| compound | symmetry | method | result |
|---|---|---|---|
| PdTi₂ZrSi₄ | Pm, #6 | PET-OMAD-S (machine-learned potential) | unit cell volume 121.6 Å³; number of formula units Z 1 |
| Al₃Pt | P6̄m2, #187 | DFT-PBEsol | cell volume V 62.51 Å³; number of atoms in the cell 4 |
| AlY₃Sb₄ | R3m, #160 | WC | cell volume (hexagonal axes, Z = 3) 894.0 Å³ |
| CaLaAgSeS2 | Pnma | DFT (r2SCAN) | conventional cell volume (Z = 4) 562.8 Å³; volume per atom 23.45 Å³ |
| Pt₃Sb | P6₃/mmc, #194 | MS-B86bl | conventional cell volume 131.8 Å³; number of formula units Z 2 |
| HfAu | P4/nmm | DFT-PBE | conventional cell volume (Z = 2) 78.64 Å³ |
| In₄LaCa₃ | R3̄m, #166 | DFT (r2SCAN) | cell volume (hexagonal axes, Z = 3) 697.9 Å³ |
| Ag₅Mg₃Y₂ | Amm2, #38 | PET-MAD-S 1.6 (machine-learned potential) | volume of the conventional unit cell (Z = 2) 441.8 Å³ |
| MoWTaP₃ | P3m1, #156 | revTPSS | unit cell volume 87.79 Å³; number of formula units Z 1 |
| AuAgSr₂AsPO₈ | Amm2, #38 | r2SCAN+D3(BJ) | unit cell volume (Z = 2) 405.5 Å³; volume per atom 14.48 Å³ |
| Pt₃ZrS₆Se₂ | P3m1, #156 | PBE+D3(BJ) | unit cell volume (12 atoms) 230.3 Å³ |
| Sn₂S₃Te | P3m1, #156 | r2SCAN+rVV10 | cell volume 151.7 Å³; number of formula units Z 1 |
| MnFe | Pmma, #51 | DFT-PBEsol | volume of the unit cell (Z = 2) 40.09 Å³ |
| potassium trifluorostannate(II) | Pnma, #62 | r2SCAN+rVV10 | conventional cell volume (20 atoms) 357.6 Å³ |
| CrMn₂Te₆ | C2/m, #12 | rev-vdW-DF2 | unit cell volume (18 atoms) 455.0 Å³ |
| Si₃Ge₂Sn | I4̄m2, #119 | MACE-MPA-0 (machine-learned potential) | unit cell volume 281.0 Å³; number of formula units Z 2 |
| Mg2Cd2Se3Te | Pmm2 | SevenNet-l3i5 (machine-learned potential) | unit cell volume 240.3 Å³; number of formula units Z 1 |
| cubic strontium titanium trioxide | Pm3̄m, #221 | PBEsol+U | unit cell volume 59.41 Å³; number of formula units Z 1 |
| Cu2Ti5O12 | P21/c | r2SCAN+U | volume of the conventional unit cell (Z = 2) 393.3 Å³; volume per atom 10.35 Å³ |
| Al₂CoHf | Cmcm, #63 | DFT (r2SCAN) | cell volume (Z = 4) 243.0 Å³ |
| Pt₂TeI₂ | I4̄m2, #119 | r2SCAN+D4 | unit cell volume (Z = 2) 305.2 Å³ |
| Ga7P4N3 | R3m | PET-OMat-S (machine-learned potential) | volume of the unit cell (hexagonal axes, 42 atoms) 706.6 Å³ |
| AlPt | P4/mmm, #123 | MACE-MPA-0 (machine-learned potential) | conventional cell volume (2 atoms) 29.48 Å³; volume per atom 14.74 Å³ |
| foordite tin niobate | - | DFT (r2SCAN) | volume of the conventional unit cell 469.1 Å³; number of formula units Z 4; volume per atom 13.03 Å³ |
| MnTiS₈ | P422, #89 | DFT-PBEsol | cell volume 165.4 Å³; number of formula units Z 1 |
| AuZnGa4 | Pmn21 | PET-OMat-S (machine-learned potential) | unit cell volume 220.9 Å³; number of atoms in the cell 12 |
| Ta11Ru4 | P42/mnm | DFT (r2SCAN) | cell volume V (Z = 2) 506.4 Å³ |
| ZrGe₂N₄ | P3̄m1, #164 | r2SCAN+rVV10 | volume of the conventional unit cell (Z = 1) 83.93 Å³; volume per atom 11.99 Å³ |
| Al₂AuBaGe | I4mm, #107 | DFT-PBE | cell volume 228.2 Å³; number of atoms in the cell 10; volume per atom 22.82 Å³ |
| SnIn₂Ni₂Mg | R3m, #160 | DFT (r2SCAN) | unit cell volume (hexagonal axes, Z = 3) 345.1 Å³; volume per atom 19.17 Å³ |
| NiPdCo₂ | R3̄m, #166 | DFT-PBEsol | cell volume (hexagonal axes) 278.8 Å³; number of formula units Z 6; volume per atom 11.62 Å³ |
| CuPd₄Mn₃ | Fmmm, #69 | DFT (r2SCAN) | unit cell volume (32 atoms) 459.8 Å³ |